Calculated properties

| Formula | Space group | Case | Functional | Result |
|---|---|---|---|---|
| Zr₂NiGa₈ | No. 123 | - | r²SCAN | ΔE_hull 34 meV per atom; cohesive energy Ec 3.97 eV/atom; total density of states (TDOS) at EF 0.30 per eV per atom; band value of the electronic specific heat coefficient 7.8 mJ/(mol K²); density 7.34 g/cm3 |
| Rh6CoPt2 | C2/m | - | PBEsol+DMFT | γ 57.942 mJ/(mol K²) |
| AgNi₂VS₄ | No. 111 | - | r²SCAN | ΔE_hull 27 meV per atom; cohesive energy Ec 4.22 eV/atom; total density of states (TDOS) at EF 0.40 per eV per atom; band value of the electronic specific heat coefficient 7.52 mJ/(mol K²); density 4.05 g/cm3 |
| Ni3InSn5 | P6/mmm | - | r²SCAN | ΔE_hull 124 meV per atom; cohesive energy Ec 3.66 eV/atom; total density of states (TDOS) at EF 0.62 per eV per atom; band value of the electronic specific heat coefficient 13.05 mJ/(mol K²); density 7.89 g/cm3; E_form (SOC) -0.033 eV/atom |
| K₂Te₂ | No. 189 | - | r2SCAN+rVV10 | constant-volume heat capacity at 50 K 60.0 J/(mol K); constant-volume heat capacity at 100 K 85.2 J/(mol K); constant-volume heat capacity at 200 K 95.6 J/(mol K); constant-volume heat capacity at 298 K 98.0 J/(mol K); constant-volume heat capacity at 600 K 99.2 J/(mol K); constant-volume heat capacity at 1000 K 99.6 J/(mol K) |
| HfPtCu | Cmcm | - | r²SCAN | ΔE_hull 0.0 meV per atom; cohesive energy Ec 6.14 eV/atom; total density of states (TDOS) at EF 0.36 per eV per atom; band value of the electronic specific heat coefficient 2.52 mJ/(mol K²); density 14.73 g/cm3; E_form (SOC) -0.826 eV/atom |
| La₂W₂C₃ | No. 12 | - | r²SCAN | ΔE_hull 24 meV per atom; cohesive energy Ec 6.90 eV/atom; total density of states (TDOS) at EF 0.33 per eV per atom; band value of the electronic specific heat coefficient 5.39 mJ/(mol K²); density 9.80 g/cm3; E_form (SOC) -0.230 eV/atom |
| β-NbPd₃ | - | - | r²SCAN | ΔE_hull 0.0 meV per atom; cohesive energy Ec 5.12 eV/atom; total density of states (TDOS) at EF 0.40 per eV per atom; band value of the electronic specific heat coefficient 3.80 mJ/(mol K²); density 11.2 g/cm3 |
| La₂NiCu₃Sb₄ | No. 115 | - | r²SCAN | ΔE_hull 86 meV per atom; cohesive energy Ec 4.05 eV/atom; total density of states (TDOS) at EF 0.24 per eV per atom; band value of the electronic specific heat coefficient 5.7 mJ/(mol K²); density 7.84 g/cm3; E_form (SOC) -0.607 eV/atom |
| Ti5Ru4Al | P4/mmm | (110) surface, 4.3 Å film | PBEsol+DMFT | γ 21.33 mJ/(mol K²) |
| La2RuPt3As4 | P-4m2 | - | r²SCAN | ΔE_hull 101 meV per atom; cohesive energy Ec 5.23 eV/atom; total density of states (TDOS) at EF 0.27 per eV per atom; band value of the electronic specific heat coefficient 6.3 mJ/(mol K²); density 10.8 g/cm3; E_form (SOC) -0.946 eV/atom |
| ZrV₃S₅Te₃ | No. 156 | on the lattice of ZrMo3S5Te3 | PBEsol+DMFT | γ 63.68 mJ/(mol K²) |
| LaZrCo₂Ge₂ | No. 164 | - | PBEsol+DMFT | γ 12.786 mJ/(mol K²) |
| Ta₃NbN₅ | No. 8 | - | PBEsol+DMFT | γ 3.726 mJ/(mol K²) |
| Na3Hg2IrO6 | C2/m | - | r²SCAN | ΔE_hull 49 meV per atom; cohesive energy Ec 3.42 eV/atom; total density of states (TDOS) at EF 0.04 per eV per atom; band value of the electronic specific heat coefficient 1.2 mJ/(mol K²); density 8.07 g/cm3; E_form (SOC) -1.064 eV/atom |
| Ag₇Al₂ | No. 164 | - | r²SCAN | ΔE_hull 52 meV per atom; cohesive energy Ec 3.04 eV/atom; total density of states (TDOS) at EF 0.27 per eV per atom; band value of the electronic specific heat coefficient 5.85 mJ/(mol K²); density 8.90 g/cm3 |
| Tl3InCr2Cl9 | P-3m1 | - | r2SCAN+U+rVV10 | ΔE_hull 54 meV per atom; total density of states (TDOS) at EF 0.09 per eV per atom; band value of the electronic specific heat coefficient 3.1 mJ/(mol K²); density 5.00 g/cm3; E_form (SOC) -1.188 eV/atom |
| CsTa(PO₄)₂ | No. 12 | - | r2SCAN+rVV10, harmonic | upper-to-lower edge frequency ratio of the lowest phonon band gap (r2SCAN, 1 if no gap) 1.11; zero-point vibrational energy (ZPVE) from the r2SCAN meta-GGA 86.6 meV per atom; r²SCAN-calculated S_vib at 298 K 242 J/(mol K) |
| rhombohedral Ni₃C | - | - | r²SCAN | constant-volume heat capacity at 50 K 15.2 J/(mol K); constant-volume heat capacity at 100 K 43.2 J/(mol K); constant-volume heat capacity at 200 K 69.2 J/(mol K); constant-volume heat capacity at 298 K 81.2 J/(mol K); constant-volume heat capacity at 600 K 94.0 J/(mol K); constant-volume heat capacity at 1000 K 97.6 J/(mol K) |
| Mg2RuIn | Imm2 | - | PBEsol+DMFT | γ 3.636 mJ/(mol K²) |
| Zr2Au | C2/m | element: Au | r2SCAN, harmonic, at constant volume | CV(298 K) from r2SCAN harmonic phonons 72.0 J/(mol K) |
| La₂MgGa₆ | No. 164 | - | r²SCAN | ΔE_hull 41 meV per atom; cohesive energy Ec 3.54 eV/atom; total density of states (TDOS) at EF 0.30 per eV per atom; band value of the electronic specific heat coefficient 6.30 mJ/(mol K²); density 6.28 g/cm3 |
| InGa14Sn | Amm2 | - | r²SCAN | ΔE_hull 99 meV per atom; cohesive energy Ec 2.74 eV/atom; total density of states (TDOS) at EF 0.36 per eV per atom; band value of the electronic specific heat coefficient 13.4 mJ/(mol K²); density 6.16 g/cm3; E_form (SOC) 0.100 eV/atom |
| MoMnP | Pnma | - | r²SCAN | ΔE_hull 9 meV per atom; cohesive energy Ec 4.59 eV/atom; total density of states (TDOS) at EF 0.45 per eV per atom; band value of the electronic specific heat coefficient 3.15 mJ/(mol K²); density 7.92 g/cm3 |